Calculated properties

* MgGe(PO4)2 (C2/m, monoclinic), (001) face, terminated by half a layer of Ge, with O beneath, from the bulk band edges: r²SCAN VBM depth below vacuum 6.29 eV
* YAsS (Pnma, orthorhombic), (010) face, 3.8 Å film: SCAN+rVV10 VBM depth below vacuum 5.41 eV
* In5As2Sb3 (Cm, monoclinic), (010) face, 6.7 Å film: HSE12 VBM depth below vacuum 5.17 eV
* stannite CuZn2InS4, (101) face, terminated by half a layer of Cu, with S beneath, from the bulk band edges: r²SCAN VBM depth below vacuum 5.57 eV
* RaBrCl (Pnma), (001) surface: r2SCAN+rVV10 VBM depth below vacuum 6.48 eV
* OsBr4 (Pbca, orthorhombic), (001) face, terminated by 2 Br, with Os beneath, from the bulk band edges: r2SCAN+rVV10 VBM depth below vacuum 6.23 eV
* C8H8Cu2N8 (P21/c, monoclinic), (010) face, H-terminated, with H beneath, from the bulk band edges: r2SCAN+rVV10 VBM depth below vacuum 3.50 eV
* ZnTe (P6422, hexagonal), (11-20) face, 11.4 Å film: HISS VBM depth below vacuum 5.52 eV [experimental value: ZnTe (phase not stated): surface ionisation energy = 5.76 eV (photothreshold)]
* GaS2 (P-1), (010) surface, ending in S over S and 2 Ga, from the bulk band edges: HSE06 VBM depth below vacuum 5.83 eV
* Ta2S3, slab cut parallel to the (110) plane, about 11 Å thick, with Nb for the outermost Ta: PBEsol VBM depth below vacuum 3.04 eV
* ruarsite (RuAsS) (P21/c), (001) surface, ending in As over S, from the bulk band edges: r²SCAN VBM depth below vacuum 5.42 eV
* MoF3 (R-3c, rhombohedral), (0001) face, terminated by half a layer of F, with Mo beneath, from the bulk band edges: HSE06 VBM depth below vacuum 7.64 eV
* beta-PbF2, (331) face, F-terminated, with Pb beneath, from the bulk band edges: r²SCAN VBM depth below vacuum 6.72 eV
* Ca3HfZr2N6 (C2/m, monoclinic), (512) face, terminated by CaZrN2 (out of Ca3HfZr2N6), with Ca2HfZrN4 (out of Ca3HfZr2N6) and Ca3HfZr2N6 beneath, from the bulk band edges: HSE06 VBM depth below vacuum 3.88 eV
* SrTaF7 (P21/m, monoclinic), (010) face, F-terminated, with F and SrTaF3 beneath, from the bulk band edges: r²SCAN VBM depth below vacuum 9.91 eV
* MgCd3ZnTe5 (R3m), (11-20) surface, 6.8 Å film: PBEsol VBM depth below vacuum 5.34 eV
* In3GaSe4, sheet: r²SCAN (remark: doubtful) VBM depth below vacuum 6.23 eV
* PbZrO3 (Amm2, orthorhombic), (100) face, ZrO2-terminated, with PbO beneath, from the bulk band edges: r²SCAN VBM depth below vacuum 4.82 eV
* Ba2MgSeO6 (Fm-3m, cubic), (210) face, terminated by half a layer of Ba2O2, with O beneath, from the bulk band edges: HSE06 VBM depth below vacuum 5.61 eV
* K4Ru2OCl10 (I4/mmm, tetragonal), (103) face, terminated by half a layer of KO, with 2 Cl beneath, from the bulk band edges: HSE06 VBM depth below vacuum 6.62 eV
* Sr2SiO4 (Fddd, orthorhombic), (001) face, terminated by 2 O, with Sr2Si beneath, from the bulk band edges: HSE06 VBM depth below vacuum 7.13 eV
* double perovskite La2MgIrO6, (010) face, terminated by half a layer of O, with half a layer of O, La, O, MgIr, O, La and 2 O beneath, from the bulk band edges: HSE06 VBM depth below vacuum 5.08 eV
* WInO4 (P21/c), (001) surface, 10.6 Å film: HSE06 VBM depth below vacuum 6.47 eV
* Ba2MnTaO6 (I4/mmm, tetragonal), (110) face, Ba2O2-terminated, with MnTaO4 beneath, from the bulk band edges: r2SCAN+U VBM depth below vacuum 2.66 eV
* SbF5 (C2/c, monoclinic), (100) face: r2SCAN+rVV10 VBM depth below vacuum 10.99 eV
* BaMnP2O7 (P-1), (001) surface, ending in BaO over PO2, from the bulk band edges: r2SCAN+U VBM depth below vacuum 5.35 eV
* LaFeF6 (Fm-3m, cubic), (001) face, 4.3 Å film: PBEsol VBM depth below vacuum 5.87 eV
* olivine-type Ca2SiS4, (121) face, S-terminated, with 2 S beneath, from the bulk band edges: r²SCAN VBM depth below vacuum 6.47 eV
* Ti3Ni4Sb4 (I-42m, tetragonal), (001) face, terminated by half a layer of Ni, with TiSb2 beneath, from the bulk band edges: r²SCAN VBM depth below vacuum 4.65 eV
* BaO3 (Aea2, orthorhombic), (010) face: r²SCAN VBM depth below vacuum 4.65 eV
* HfO2 (Pnma, orthorhombic), (001) face: r²SCAN VBM depth below vacuum 7.84 eV
* NbOI2 (C2, monoclinic), (100) face, I-terminated, with I and Nb2O2 beneath, from the bulk band edges: HSE06 VBM depth below vacuum 5.85 eV